Simulation summary

Hf4SnS7Se3 in P3m1, [11-20] axis strained uniaxially by +1.6% | HSE06+D3 | calculated energy gap 1.27 eV
Ta-Nb-Rh-In compound Ta3NbRh4In2 in Amm2 | PET-OMat-S (machine-learned potential) | heat of formation -0.41 eV per atom
SrCuBe2F8 (strontium copper beryllium fluoride) in C2/m | r²SCAN | E_above_hull 44 meV per atom | E_coh 4.95 eV per atom | theoretical density 3.57 g/cm³
Ba2Y2S5 (barium yttrium sulfide) in Pnma | r²SCAN | calculated energy gap 2.39 eV
ScInIrO6 (scandium indium iridium oxide) in P-31c | r²SCAN | In quadrupolar coupling constant C_Q (absolute value) 11.4 MHz | highest In NQR frequency 1.87 MHz | oxygen electric field gradient (V_zz) 8.61 ×10²¹ V/m² | η of the EFG at O 0.30 | O quadrupolar coupling constant C_Q (absolute value) 5.33 MHz | highest O NQR frequency 1.57 MHz
Sr3O(CO4) in I4/mcm, Cl on O's site, site 16l at 0.12 0.62 0.33 | r²SCAN with HSE06 band edges | ZPL for capture of a valence-band hole (initial charge state 0) 4.42 eV | reorganisation energy λ for hole capture by a centre of charge 0 2.08 eV | average vibrational quantum for hole capture by a center of charge 0 94 meV | Huang–Rhys factor S (lower bound, hole capture, q = 0) 22.0 | classical activation barrier to radiationless hole capture at a centre of charge 0 0.66 eV | PL peak position for radiative hole capture by the 0 charge state 2.34 eV
V6CrGa in Amm2 | r²SCAN | bulk resistivity times mean free path along the axis where the product is largest 18.9 ×10⁻¹⁶ Ω m²
film of ZnSiAs2(110) [I-42d] on MgAs4(100) [P41212] | r²SCAN+rVV10 | W_sep 0.780 J m-2 | shortest interatomic distance across the interface 2.34 Å | interface dipole Δ 0.215 eV